Calculated properties

Crystal, Symmetry, Method, Result
cesium lead sulfide (Cs2PbS2), P21/c, r2SCAN+rVV10, average Bader volume of Cs 39.5 Å³; average Bader volume of Pb 32.2 Å³; average Bader volume of S 37.9 Å³
CuPt-ordered InGaAs2, -, r2SCAN+rVV10, average Bader volume of In 22.4 Å³; average Bader volume of Ga 17.6 Å³; average Bader volume of As 30.6 Å³
hafnium tin sulfide (HfSnS3), Pnma, r2SCAN+rVV10, average Bader volume of Hf 12.2 Å³; average Bader volume of Sn 24.3 Å³; average Bader volume of S 27.3 Å³
rubidium silver cobalt bromide (RbAgCoBr5), C2/c, r2SCAN+U+rVV10, average Bader volume of Rb 28.5 Å³; average Bader volume of Ag 18.3 Å³; average Bader volume of Co 14.0 Å³; average Bader volume of Br 37.7 Å³
V6AuSn, Amm2, DFT-r2SCAN, average Bader volume of V 12.5 Å³; average Bader volume of Au 23.5 Å³; average Bader volume of Sn 23.1 Å³
Rb3Ta2AsS11, Cc, r2SCAN+rVV10, average Bader volume of Rb 27.2 Å³; average Bader volume of Ta 12.0 Å³; average Bader volume of As 22.5 Å³; average Bader volume of S 28.2 Å³
intermetallic NbCo6Al5, Cmmm, DFT-r2SCAN, average Bader volume of Nb 12.6 Å³; average Bader volume of Co 17.2 Å³; average Bader volume of Al 5.7 Å³
intermetallic SrLa2Mg, Immm, DFT-r2SCAN, average Bader volume of Sr 25.2 Å³; average Bader volume of La 43.1 Å³; average Bader volume of Mg 38.5 Å³
yttrium silver tin sulfide (Y3Ag3SnS8), R-3m, DFT-r2SCAN, average Bader volume of Ag 19.0 Å³; average Bader volume of Y 14.5 Å³; average Bader volume of Sn 14.6 Å³; average Bader volume of S 27.8 Å³
intermetallic Ti3Cu2, I4/mmm, DFT-r2SCAN, average Bader volume of Ti 14.4 Å³; average Bader volume of Cu 15.3 Å³
intermetallic ScTaNi2Sn2, Pmn21, DFT-r2SCAN, average Bader volume of Sc 11.3 Å³; average Bader volume of Ta 16.4 Å³; average Bader volume of Ni 16.9 Å³; average Bader volume of Sn 23.8 Å³
Sr2MgSnO5, Cmc21, DFT-r2SCAN, average Bader volume of Sr 16.2 Å³; average Bader volume of Mg 4.9 Å³; average Bader volume of Sn 10.7 Å³; average Bader volume of O 15.2 Å³
C7H6Cl2N4, P21/c, r2SCAN+rVV10, average Bader volume of C 8.4 Å³; average Bader volume of H 6.2 Å³; average Bader volume of N 13.6 Å³; average Bader volume of Cl 29.9 Å³
Bi3AsTe3S3, R3m, r2SCAN+rVV10, average Bader volume of Bi 23.9 Å³; average Bader volume of As 20.1 Å³; average Bader volume of Te 37.9 Å³; average Bader volume of S 27.2 Å³
La3ScSb5, P63/mcm, r2SCAN+rVV10, average Bader volume of La 23.1 Å³; average Bader volume of Sc 11.9 Å³; average Bader volume of Sb 35.0 Å³
La4Sb2PS, P2/m, r2SCAN+rVV10, average Bader volume of La 23.5 Å³; average Bader volume of Sb 42.2 Å³; average Bader volume of P 34.0 Å³; average Bader volume of S 31.1 Å³